Calculated properties

Formula & Space group & Theory & Remark & Result \\
\hline
MgBe$_2$ZnSe$_3$S & Cm & PET-OMat-S (machine-learned potential) & - & volume of the unit cell 323.9 Å³; number of atoms in the cell 16 \\
Cu$_2$PdO$_3$ & Cccm & r2SCAN+U+rVV10 & - & volume of the unit cell 268.8 Å³; number of formula units Z 4 \\
zinc-blende tin monocarbide & F$\bar{4}$3m & PET-MAD-S 1.6 (machine-learned potential) & - & volume of the unit cell 128.8 Å³; number of atoms in the cell 8 \\
CsClF2 & R-3m & r2SCAN meta-GGA & - & volume of the unit cell (hexagonal axes, 12 atoms) 351.8 Å³ \\
Zn$_4$HgSeTe$_4$ & I4mm & DFT-LDA & - & volume of the unit cell (20 atoms) 478.9 Å³ \\
NaAg$_2$Al$_3$F$_{12}$ & Cmcm & HSE06 hybrid DFT & - & volume of the unit cell (Z = 4) 910.8 Å³; volume per atom 12.65 Å³ \\
ordered Mg$_{0.5}$Cd$_{0.5}$Cl$_2$ & C2/m & PBE+D3(BJ) & - & volume of the unit cell (12 atoms) 281.5 Å³ \\
K$_3$ThSbO$_6$ & R$\bar{3}$c & r2SCAN meta-GGA & - & volume of the unit cell (hexagonal axes) 1160 Å³; number of atoms in the cell 66 \\
Ba$_2$NbO$_4$ & I4/mmm & MACE-MPA-0 (machine-learned potential) & - & volume of the unit cell 237.7 Å³; number of atoms in the cell 14; volume per atom 16.98 Å³ \\
Y$_5$C & R$\bar{3}$m & SevenNet-0 (machine-learned potential) & - & volume of the unit cell (hexagonal axes, Z = 3) 500.5 Å³ \\
K2In2IBr5 & P1 & PET-OMAD-S+D3(BJ) (machine-learned potential) & doubtful: it relaxed to a cell whose proportions differ from the given one's by over 8% & volume of the unit cell 340.2 Å³; number of formula units Z 1 \\
Sc$_3$SnO & Pm$\bar{3}$m & HSE06 hybrid DFT & - & volume of the unit cell 86.84 Å³; number of atoms in the cell 5 \\
K$_4$IrCuSn$_9$ & Fmm2 & r2SCAN+rVV10 & - & volume of the unit cell (Z = 4) 2032 Å³; volume per atom 33.87 Å³ \\
Li2CdSiS3Te & Cm & DFT (PBEsol) & - & volume of the unit cell (Z = 2) 354.5 Å³ \\
MgZnO2 & R-3m & MACE-MPA-0 (machine-learned potential) & - & volume of the unit cell (hexagonal axes) 118.8 Å³; number of formula units Z 3; volume per atom 9.901 Å³ \\
ZnAl2S4 & R3m & HSEsol & - & volume of the unit cell (hexagonal axes, 21 atoms) 401.9 Å³; volume per atom 19.14 Å³ \\